| compound | symmetry | case | functional | remark | result |
|---|---|---|---|---|---|
| CdZnTe<sub>2</sub> | R3m, no. 160 | point defect Cr<sub>Zn</sub>, defect formation energy minimized over growth conditions | r2SCAN+rVV10 with HSE06 band edges | further charges may be stable | ΔE<sub>f</sub>(q = +2) with the Fermi energy at the VBM 1.08 eV; ΔE<sub>f</sub>(q = +1) with the Fermi energy at the VBM 0.47 eV; ΔE<sub>f</sub>(q = 0) with the Fermi energy at the VBM 0.71 eV; ΔE<sub>f</sub>(q = -1) with the Fermi energy at the VBM 1.89 eV |
| MgCd<sub>2</sub>ZnO<sub>4</sub> | Imma, no. 74 | point defect In<sub>Cd</sub>, 4a site (0, 0, 0), most favorable growth conditions for the defect | r2SCAN with HSE06 band edges | further charges may be stable; Its formation energy is below zero at every Fermi level, so either the crystal takes up this defect in bulk, or a competing phase that would limit it isn't listed | ΔE<sub>f</sub>(q = +1) with the Fermi energy at the VBM -2.07 eV; ΔE<sub>f</sub>(q = 0) with the Fermi energy at the VBM -0.16 eV |
| CdZn<sub>3</sub>Se<sub>4</sub> | Amm2, no. 38 | point defect In<sub>Cd</sub>, defect formation energy minimized over growth conditions | r2SCAN+rVV10 with HSE06 band edges | - | ΔE<sub>f</sub>(q = +1) with the Fermi energy at the VBM -1.23 eV; ΔE<sub>f</sub>(q = 0) with the Fermi energy at the VBM 0.78 eV; ΔE<sub>f</sub>(q = -1) with the Fermi energy at the VBM 3.56 eV |
| RbOH·H<sub>2</sub>O | Cmc2<sub>1</sub>, no. 36 | point defect H<sub>i</sub>, defect formation energy minimized over growth conditions | r2SCAN with HSE06 band edges | - | ΔE<sub>f</sub>(q = +1) with the Fermi energy at the VBM -2.59 eV; ΔE<sub>f</sub>(q = -1) with the Fermi energy at the VBM 5.59 eV |
| CsErCdTe3 | Cmcm | N on Te's site, site 8f at 0 0.38 0.54, in the growth that favours it most | r2SCAN+rVV10 with HSE06 band edges | further charges may be stable | ΔE<sub>f</sub>(q = +1) with the Fermi energy at the VBM 2.39 eV; ΔE<sub>f</sub>(q = -1) with the Fermi energy at the VBM 2.94 eV |
| RbDyS2 | R-3m | interstitial Dy, in the growth that favours it most | r2SCAN+rVV10 with HSE06 band edges | - | ΔE<sub>f</sub>(q = +3) with the Fermi energy at the VBM -3.10 eV; ΔE<sub>f</sub>(q = +2) with the Fermi energy at the VBM -0.84 eV; ΔE<sub>f</sub>(q = +1) with the Fermi energy at the VBM 1.91 eV; ΔE<sub>f</sub>(q = 0) with the Fermi energy at the VBM 4.68 eV; ΔE<sub>f</sub>(q = -1) with the Fermi energy at the VBM 8.35 eV |
| Pr<sub>2</sub>(HPO<sub>3</sub>)<sub>3</sub>·H<sub>2</sub>O | P2<sub>1</sub>/c, no. 14 | point defect H<sub>i</sub>, Δμ from equilibrium with the host's decomposition products | r2SCAN with HSE06 band edges | - | ΔE<sub>f</sub>(q = +1) with the Fermi energy at the VBM -2.92 eV; ΔE<sub>f</sub>(q = 0) with the Fermi energy at the VBM 2.41 eV |
| Cu3AsS4 | Pmn21 | interstitial S, in the growth that favours it most | r2SCAN with HSE06 band edges | further charges may be stable | ΔE<sub>f</sub>(q = 0) with the Fermi energy at the VBM 2.11 eV; ΔE<sub>f</sub>(q = -1) with the Fermi energy at the VBM 3.36 eV |
| KNa<sub>2</sub>O(OH) | I4mm, no. 107 | point defect O<sub>i</sub>, defect formation energy minimized over growth conditions | r2SCAN with HSE06 band edges | further charges may be stable | ΔE<sub>f</sub>(q = 0) with the Fermi energy at the VBM 0.90 eV; ΔE<sub>f</sub>(q = -2) with the Fermi energy at the VBM 6.20 eV |
| Bi<sub>3</sub>In<sub>5</sub>S<sub>12</sub> | C2/m, no. 12 | point defect S<sub>i</sub>, defect formation energy minimized over growth conditions | r2SCAN with HSE06 band edges | further charges may be stable | ΔE<sub>f</sub>(q = +5) with the Fermi energy at the VBM -3.28 eV; ΔE<sub>f</sub>(q = +4) with the Fermi energy at the VBM -2.73 eV; ΔE<sub>f</sub>(q = +3) with the Fermi energy at the VBM -2.02 eV; ΔE<sub>f</sub>(q = +2) with the Fermi energy at the VBM -1.40 eV; ΔE<sub>f</sub>(q = +1) with the Fermi energy at the VBM 0.28 eV; ΔE<sub>f</sub>(q = 0) with the Fermi energy at the VBM 1.22 eV |
| HfTiO<sub>4</sub> | P2/c, no. 13 | point defect V<sub>Ti</sub>, defect formation energy minimized over growth conditions | r2SCAN with HSE06 band edges | - | ΔE<sub>f</sub>(q = -3) with the Fermi energy at the VBM 12.13 eV; ΔE<sub>f</sub>(q = -4) with the Fermi energy at the VBM 14.00 eV |
| Ga<sub>4</sub>TiO<sub>8</sub> | C2/m, no. 12 | point defect Ni<sub>Ga</sub>, 4i, frac. coords. 0.24 0 0.64, growth conditions minimizing the defect's E<sub>form</sub> | r2SCAN with HSE06 band edges | further charges may be stable | ΔE<sub>f</sub>(q = 0) with the Fermi energy at the VBM 0.99 eV; ΔE<sub>f</sub>(q = -1) with the Fermi energy at the VBM 3.03 eV |
| Cu<sub>2</sub>ZnSiS<sub>4</sub> | Pc, no. 7 | point defect V<sub>Cu</sub>, 2a site (0, 0.15, 0), most favorable growth conditions for the defect | r2SCAN with HSE06 band edges | - | ΔE<sub>f</sub>(q = 0) with the Fermi energy at the VBM 0.97 eV; ΔE<sub>f</sub>(q = -1) with the Fermi energy at the VBM 1.14 eV |
| ScNbO<sub>4</sub> | Pnc2, no. 30 | point defect O<sub>i</sub>, defect formation energy minimized over growth conditions | r2SCAN with HSE06 band edges | - | ΔE<sub>f</sub>(q = +3) with the Fermi energy at the VBM -0.31 eV; ΔE<sub>f</sub>(q = +1) with the Fermi energy at the VBM 1.59 eV; ΔE<sub>f</sub>(q = 0) with the Fermi energy at the VBM 2.64 eV; ΔE<sub>f</sub>(q = -1) with the Fermi energy at the VBM 5.49 eV; ΔE<sub>f</sub>(q = -2) with the Fermi energy at the VBM 7.43 eV |
| Mo2SeS3 | P3m1 | Re on Mo's site, site 1b at 1/3 2/3 0.49, in the growth that favours it most | r2SCAN+rVV10 with HSE06 band edges | further charges may be stable | ΔE<sub>f</sub>(q = +1) with the Fermi energy at the VBM -0.09 eV; ΔE<sub>f</sub>(q = -1) with the Fermi energy at the VBM 2.57 eV |
| TiSnO<sub>4</sub> | I4<sub>1</sub>md, no. 109 | point defect N<sub>O</sub>, 8b (0 0.2 0.24), allowed μ<sub>i</sub> giving the lowest defect E<sub>form</sub> | r2SCAN with HSE06 band edges | - | ΔE<sub>f</sub>(q = 0) with the Fermi energy at the VBM 3.00 eV; ΔE<sub>f</sub>(q = -1) with the Fermi energy at the VBM 4.61 eV |
| WSeS | P-3m1 | F on S's site, in the growth that favours it most | r2SCAN+rVV10 with HSE06 band edges | - | ΔE<sub>f</sub>(q = +1) with the Fermi energy at the VBM 1.33 eV; ΔE<sub>f</sub>(q = 0) with the Fermi energy at the VBM 1.96 eV; ΔE<sub>f</sub>(q = -1) with the Fermi energy at the VBM 3.34 eV |
| Tl3Cu3Ta2S8 | C2 | interstitial S, in the growth that favours it most | r2SCAN+rVV10 with HSE06 band edges | further charges may be stable | ΔE<sub>f</sub>(q = +2) with the Fermi energy at the VBM 0.59 eV; ΔE<sub>f</sub>(q = +1) with the Fermi energy at the VBM 0.69 eV; ΔE<sub>f</sub>(q = 0) with the Fermi energy at the VBM 0.64 eV; ΔE<sub>f</sub>(q = -1) with the Fermi energy at the VBM 2.87 eV; ΔE<sub>f</sub>(q = -2) with the Fermi energy at the VBM 5.02 eV |
| HgCd<sub>2</sub>O<sub>3</sub> | R-3m, no. 166 | point defect Li<sub>Hg</sub>, Δμ from equilibrium with the host's decomposition products | r2SCAN with HSE06 band edges | - | ΔE<sub>f</sub>(q = +1) with the Fermi energy at the VBM 2.40 eV; ΔE<sub>f</sub>(q = 0) with the Fermi energy at the VBM 2.37 eV; ΔE<sub>f</sub>(q = -1) with the Fermi energy at the VBM 2.77 eV |
| BaMgTe<sub>2</sub> | Pnma, no. 62 | point defect Al<sub>Mg</sub>, defect formation energy minimized over growth conditions | r2SCAN+rVV10 with HSE06 band edges | - | ΔE<sub>f</sub>(q = +1) with the Fermi energy at the VBM -0.62 eV; ΔE<sub>f</sub>(q = -1) with the Fermi energy at the VBM 2.95 eV |
| HgCdO2 | R-3m | interstitial H, in equilibrium with the phases into which the crystal would decompose | r2SCAN with HSE06 band edges | - | ΔE<sub>f</sub>(q = +1) with the Fermi energy at the VBM -0.53 eV; ΔE<sub>f</sub>(q = 0) with the Fermi energy at the VBM 1.32 eV |
| kyanite-type Al<sub>2</sub>GeO<sub>5</sub> | - | point defect Ge<sub>Al</sub>, 2i, frac. coords. 0.04 0.32 0.3, growth conditions minimizing the defect's E<sub>form</sub> | r2SCAN with HSE06 band edges | - | ΔE<sub>f</sub>(q = +1) with the Fermi energy at the VBM -2.85 eV; ΔE<sub>f</sub>(q = -1) with the Fermi energy at the VBM 7.40 eV |
| tetragonal HfO<sub>2</sub> | - | point defect C<sub>O</sub>, defect formation energy minimized over growth conditions | r2SCAN with HSE06 band edges | further charges may be stable | ΔE<sub>f</sub>(q = +4) with the Fermi energy at the VBM -9.11 eV; ΔE<sub>f</sub>(q = +3) with the Fermi energy at the VBM -5.78 eV; ΔE<sub>f</sub>(q = +2) with the Fermi energy at the VBM -2.19 eV; ΔE<sub>f</sub>(q = 0) with the Fermi energy at the VBM 3.93 eV; ΔE<sub>f</sub>(q = -1) with the Fermi energy at the VBM 7.67 eV; ΔE<sub>f</sub>(q = -2) with the Fermi energy at the VBM 10.28 eV |
| CaAl<sub>4</sub>S<sub>7</sub> | Pmn2<sub>1</sub>, no. 31 | point defect Al<sub>i</sub>, defect formation energy minimized over growth conditions | r2SCAN with HSE06 band edges | further charges may be stable | ΔE<sub>f</sub>(q = +3) with the Fermi energy at the VBM -4.72 eV; ΔE<sub>f</sub>(q = +2) with the Fermi energy at the VBM -3.82 eV; ΔE<sub>f</sub>(q = +1) with the Fermi energy at the VBM -1.56 eV; ΔE<sub>f</sub>(q = 0) with the Fermi energy at the VBM 2.23 eV; ΔE<sub>f</sub>(q = -1) with the Fermi energy at the VBM 6.00 eV |
| α-BaZn<sub>2</sub>As<sub>2</sub> | Pnma, no. 62 | point defect V<sub>Ba</sub>, defect formation energy minimized over growth conditions | r2SCAN with HSE06 band edges | - | ΔE<sub>f</sub>(q = 0) with the Fermi energy at the VBM 0.73 eV; ΔE<sub>f</sub>(q = -1) with the Fermi energy at the VBM 0.74 eV; ΔE<sub>f</sub>(q = -2) with the Fermi energy at the VBM 0.78 eV |
| NbS3 | P21/c | F on S's site, site 4e at 0.13 0.07 0.92, in the growth that favours it most | r2SCAN+rVV10 with HSE06 band edges | further charges may be stable | ΔE<sub>f</sub>(q = 0) with the Fermi energy at the VBM 0.99 eV; ΔE<sub>f</sub>(q = -1) with the Fermi energy at the VBM 1.77 eV |
| stannite Cu<sub>2</sub>CdGeSe<sub>4</sub> | I-42m, no. 121 | point defect V<sub>Se</sub>, defect formation energy minimized over growth conditions | r2SCAN with HSE06 band edges | further charges may be stable | ΔE<sub>f</sub>(q = 0) with the Fermi energy at the VBM 1.62 eV |
| Sr<sub>2</sub>CaBN<sub>3</sub> | P4/mmm, no. 123 | point defect H<sub>i</sub>, defect formation energy minimized over growth conditions | r2SCAN with HSE06 band edges | further charges may be stable | ΔE<sub>f</sub>(q = +1) with the Fermi energy at the VBM -0.87 eV; ΔE<sub>f</sub>(q = -1) with the Fermi energy at the VBM 2.42 eV |
| Zn<sub>3</sub>BeSe<sub>4</sub> | I-42m, no. 121 | vanadium incorporated on the zinc sublattice, Wyckoff position 4d (0, 0.5, 0.25), growth conditions most favorable for the defect | r2SCAN with HSE06 band edges | - | ΔE<sub>f</sub>(q = +3) with the Fermi energy at the VBM 0.65 eV; ΔE<sub>f</sub>(q = +2) with the Fermi energy at the VBM 0.00 eV; ΔE<sub>f</sub>(q = +1) with the Fermi energy at the VBM -0.25 eV; ΔE<sub>f</sub>(q = 0) with the Fermi energy at the VBM 1.24 eV; ΔE<sub>f</sub>(q = -1) with the Fermi energy at the VBM 4.34 eV; ΔE<sub>f</sub>(q = -2) with the Fermi energy at the VBM 7.28 eV |
| Bi<sub>2</sub>MgO<sub>4</sub> | C2/m, no. 12 | point defect Cl<sub>O</sub>, 4i, frac. coords. 0.38 0 0.55, growth conditions minimizing the defect's E<sub>form</sub> | r2SCAN with HSE06 band edges | - | ΔE<sub>f</sub>(q = +1) with the Fermi energy at the VBM -0.44 eV; ΔE<sub>f</sub>(q = 0) with the Fermi energy at the VBM 2.46 eV; ΔE<sub>f</sub>(q = -1) with the Fermi energy at the VBM 5.46 eV |
| wurtsalt ZnZrN<sub>2</sub> | P3m1, no. 156 | point defect Al<sub>Zn</sub>, Δμ from equilibrium with the host's decomposition products | r2SCAN with HSE06 band edges | - | ΔE<sub>f</sub>(q = +1) with the Fermi energy at the VBM -1.03 eV; ΔE<sub>f</sub>(q = 0) with the Fermi energy at the VBM 2.16 eV |
| Na<sub>14</sub>Cd<sub>2</sub>O<sub>9</sub> | P-3, no. 147 | point defect Co<sub>Cd</sub>, defect formation energy minimized over growth conditions | r2SCAN with HSE06 band edges | - | ΔE<sub>f</sub>(q = +2) with the Fermi energy at the VBM -2.46 eV; ΔE<sub>f</sub>(q = +1) with the Fermi energy at the VBM -1.78 eV; ΔE<sub>f</sub>(q = 0) with the Fermi energy at the VBM 0.28 eV |